We ran r2SCAN on CaF2-type nickel disilicide and found that its λ⟨ω²⟩ (r2SCAN, with any SOC correction) is 209 meV², its Allen-Dynes logarithmic average frequency ωln (r2SCAN, any SOC correction included) is 20.2 meV and its depairing current density Jd of the defect-free crystal is 0.00 MA/cm².